First-principles data

PBEsol+DMFT at 600 K with a fixed double counting, paramagnetic run on TaMoMn4Al2 (P4/mmm), double counting: fixed, bands: pbesol, kelvin: 600 finished: gap in the paramagnetic DMFT spectral function = 0.0 eV, m*/m_band (DMFT) = 2.34, linear specific-heat coefficient γ (DMFT, per f.u.) = 69.0 mJ/(mol K²), DMFT long-time local moment along one axis in the paramagnetic state, maximum over sites = 1.18 Bohr magnetons, maximum instantaneous local moment along a single axis (DMFT) = 2.31 Bohr magnetons
r²SCAN+DMFT at 600 K with a fixed double counting, paramagnetic run on La2Rh3Bi2 (I213) finished: gap in the paramagnetic DMFT spectral function = 0.0 eV, m*/m_band (DMFT) = 1.05, linear specific-heat coefficient γ (DMFT, per f.u.) = 6.3 mJ/(mol K²), maximum instantaneous local moment along a single axis (DMFT) = 1.16 Bohr magnetons, DMFT long-time local moment along one axis in the paramagnetic state, maximum over sites = 0.01 Bohr magnetons
PBEsol+DMFT at 600 K, paramagnetic run on V3O4 (I41md), double counting: following, kelvin: 600 finished: gap in the paramagnetic DMFT spectral function = 0.0 eV, DMFT long-time local moment along one axis in the paramagnetic state, maximum over sites = 2.30 Bohr magnetons, maximum instantaneous local moment along a single axis (DMFT) = 2.52 Bohr magnetons
PBEsol+DMFT at 600 K with a fixed double counting, paramagnetic run on A15 V3Ni finished: gap in the paramagnetic DMFT spectral function = 0.0 eV, m*/m_band (DMFT) = 1.34, linear specific-heat coefficient γ (DMFT, per f.u.) = 17.8 mJ/(mol K²), maximum instantaneous local moment along a single axis (DMFT) = 1.89 Bohr magnetons, DMFT long-time local moment along one axis in the paramagnetic state, maximum over sites = 0.29 Bohr magnetons; vs experiment: band gap = 0 eV (A15, a metal, no gap)
PBEsol+DMFT at 600 K with a fixed double counting, paramagnetic run on Nb4FeP (I422), double counting: fixed, bands: pbesol, kelvin: 600 finished: gap in the paramagnetic DMFT spectral function = 0.0 eV, m*/m_band (DMFT) = 1.18, linear specific-heat coefficient γ (DMFT, per f.u.) = 18.5 mJ/(mol K²), DMFT long-time local moment along one axis in the paramagnetic state, maximum over sites = 0.35 Bohr magnetons, maximum instantaneous local moment along a single axis (DMFT) = 1.82 Bohr magnetons
r²SCAN+DMFT at 600 K with a fixed double counting, paramagnetic run on MnCo3Ge2 (P-3m1), double counting: fixed, bands: r2scan, kelvin: 600 finished: gap in the paramagnetic DMFT spectral function = 0.0 eV, DMFT long-time local moment along one axis in the paramagnetic state, maximum over sites = 3.30 Bohr magnetons, maximum instantaneous local moment along a single axis (DMFT) = 3.50 Bohr magnetons
r²SCAN+DMFT at 600 K with a fixed double counting, paramagnetic run on Zr4MnCu (I422), double counting: fixed, bands: r2scan, kelvin: 600 finished: gap in the paramagnetic DMFT spectral function = 0.0 eV, m*/m_band (DMFT) = 1.40, linear specific-heat coefficient γ (DMFT, per f.u.) = 34.8 mJ/(mol K²), DMFT long-time local moment along one axis in the paramagnetic state, maximum over sites = 1.33 Bohr magnetons, maximum instantaneous local moment along a single axis (DMFT) = 2.37 Bohr magnetons
r²SCAN+DMFT at 600 K with a fixed double counting, paramagnetic run on Co6PdPt (P4/mmm) finished: gap in the paramagnetic DMFT spectral function = 0.0 eV, maximum instantaneous local moment along a single axis (DMFT) = 1.67 Bohr magnetons, DMFT long-time local moment along one axis in the paramagnetic state, maximum over sites = 0.95 Bohr magnetons